Simulation summary

CaAgZnGa2 (space group I-4m2)
functional: r2SCAN
field gradient Vzz (Ca): 0.79 ×10²¹ V/m²
field gradient's asymmetry (Ca): 0.00
quadrupole coupling size (Ca): 0.778 MHz
highest NQR line (Ca): 0.167 MHz
field gradient Vzz (Ag): -0.46 ×10²¹ V/m²
field gradient's asymmetry (Ag): 0.00

Sc6NiGa5 (space group Cmmm)
functional: r2SCAN
log moment slope with log volume: 0.06
hydrostatic bulk modulus: 88.9 GPa

TaFeRuGa (space group F-43m), 99Ru Mössbauer spectrum
functional: r2SCAN
isomer shift against Ru metal (Ru): -0.23 mm/s
quadrupole coupling (Ru): 0.00 mm/s

AcAu2Cd4 (space group P42/mnm)
functional: r2SCAN
volume: 23 Å³/atom

Ca2(C2O4)Cl2·2H2O (space group C2/m), H vacancy, in equilibrium with the phases into which the crystal would decompose
functional: r2SCAN with HSE06 band edges
formation energy with Fermi level in mid gap: 1.73 eV

K2PdF3Br (space group Amm2)
functional: PBEsol
energy of formation: -1.9 eV/atom

ordered Mg0.5Hg0.5Se (space group Pmn21)
functional: r2SCAN and r2SCAN+rVV10
refractive indices for light polarised (along a): 2.660
refractive indices for light polarised (along b): 2.539
refractive indices for light polarised (along c): 2.559

Ba2Ga4SeS3Te4 (space group Pm)
functional: PBEsol
volume: 30 Å³/atom

triclinic IrTe2 (space group P-1)
functional: r2SCAN+rVV10
resistivity times mean free path along worst axis: 84.0 ×10⁻¹⁶ Ω m²

ordered Hf0.5Ti0.5Pd2 (space group C2/m)
functional: r2SCAN
remark: metallic, and in good metals electrons carry most of the heat
bulk over shear modulus: 3.52
longitudinal sound speed: 4.60 km/s
transverse sound speed: 2.09 km/s
mean sound speed: 2.35 km/s
Debye temperature: 278 K
minimum lattice thermal conductivity: 0.77 W/(m K)

MgGe2Se3 (space group Immm), hole transport
functional: HSE06+SOC
highest power factor over relaxation time (with a coefficient of at least 100 microvolt per K, 300 K): 6.2 ×10¹⁰ W/(m K² s)
highest power factor over relaxation time (with a coefficient of at least 100 microvolt per K, 600 K): 21 ×10¹⁰ W/(m K² s)
highest power factor over relaxation time (with a coefficient of at least 100 microvolt per K, 900 K): 72 ×10¹⁰ W/(m K² s)

CsRa2Co2F9 (space group R3m)
functional: r2SCAN+U
sizes of spin moments (with spin-orbit coupling, Co): 2.60 μB

Zn3Al2Te6 (space group R3)
functional: G0W0 with the Wannier-Mott model (from r2SCAN)
remark: with the binding by the Wannier-Mott model
calculated optical gap by G0W0 and the Bethe-Salpeter equation: 2.91 eV
energy of the lowest direct exciton by G0W0 and the Bethe-Salpeter equation: 2.91 eV

Hg5Se (space group C2/m)
functional: r2SCAN+rVV10
density: 11.94 g/cm³
cohesive energy: 1.11 eV/atom
states at Fermi level: 0.28 per eV per atom

Ba3DyRuIrO9 (space group P63mc)
functional: Meep, on r2SCAN with the gap of HSE06
wire-grid extinction ratio at 365 nm: 5.9 dB
wire-grid transmittance at 365 nm: 72 %

Ba2Ni2Ga (space group R-3m)
functional: r2SCAN+rVV10
bulk modulus: 28 GPa

Al(100)/monolayer MoTe2 junction
functional: r2SCAN+rVV10 with HSE06 band edges
remark: this method failed a lab check: a barrier's change between two contacts, against spectra
electron barrier: 0.667 eV
hole barrier: 0.709 eV

Li3BO3 (space group P21/c)
functional: HSEsol
lattice constant a: 3.213 Å
lattice constant b: 9.087 Å
lattice constant c: 8.220 Å
cell angle β: 100.93 degrees

orthorhombic PbZrO3(001) on a tetragonal BaTiO3(100) substrate
functional: r2SCAN+rVV10 with HSE06 band edges
valence offset (film less substrate): 0.767 eV
conduction offset (film less substrate): 1.02 eV

Ba2WO3F4 (space group Cc)
functional: r2SCAN
elastic constant (C11): 97.9 GPa
elastic constant (C12): 45.9 GPa
elastic constant (C13): 50.7 GPa
elastic constant (C22): 94.8 GPa
elastic constant (C23): 48.1 GPa
elastic constant (C33): 122 GPa

Cs4Bi2O5 (space group Cm)
functional: r2SCAN+SOC
valence spin splitting: 7 meV
conduction spin splitting: 94 meV
conduction spin splitting coefficient α: 0.42 eV Å

AgZn3InS5 (space group P1), Sr on Ag's site, site 1a at 0.5 0.52 0.6
functional: r2SCAN with HSE06 band edges
remark: further charges may be stable
unpaired electrons (charge +1): 0.00
unpaired electrons (charge 0): 1

CoPdAg2In (space group P3m1)
functional: SCAN
remark: doubtful: it includes the strain energy of another functional's geometry
energy of formation: 0.0 eV/atom

Mg3V4(PO4)6 (space group P-1)
functional: r2SCAN+U
bulk over shear modulus: 1.89
longitudinal sound speed: 8.04 km/s
transverse sound speed: 4.48 km/s
mean sound speed: 4.99 km/s
Debye temperature: 668 K
minimum lattice thermal conductivity: 1.9 W/(m K)

C12H16N2O4Se (space group C2)
functional: r2SCAN+rVV10
electrons per atom (filled shells, N 2p): 4.0
band centre from the valence band top (filled shells, N 2p): -6.75 eV
electrons per atom (filled shells, Se 4p): 1.4
band centre from the valence band top (filled shells, Se 4p): -4.84 eV

Ca2Zn4In3Ga (space group P-4m2)
functional: r2SCAN
states at the Fermi level: 0.36 per eV per atom

ordered In4.5Ga0.5Bi (space group P4/mmm)
functional: r2SCAN
states at the Fermi level: 0.40 per eV per atom

MoO3 (space group Cmcm)
functional: r2SCAN+SOC
undoped Seebeck coefficient (900 K): -524 μV/K

KTl2ReBr8 (space group P2/m)
functional: HSE06
calculated band gap: 0.0 eV

C4H4N2O3 (space group P-1)
functional: r2SCAN+D3(BJ)
mean electron mass: 2.40 m_e

Sr2YFeO6 (space group Fm-3m)
functional: PBEsol
remark: not the ground state
lowest optical phonon at the zone centre (negative if imaginary): -132.4 cm⁻¹

rock-salt InN (space group Fm-3m), electrons
functional: r2SCAN+SOC
remark: The undoped crystal's own electrons and holes change the coefficient by 10 μV/K or more up to 10¹⁸ per cm³ at 600 K and up to 10¹⁹ at 900 K, and the second set's often at heavier doping and lower temperature too. Those values hang on the gap, and on giving electrons and holes the same relaxation time. r2SCAN usually makes a gap too narrow. HSE06 gives these bands a gap of 0.96 eV
Seebeck coefficient at 900 K (doping 1e+18 per cm³): -62 μV/K
Seebeck coefficient at 900 K (doping 1e+19 per cm³): -117 μV/K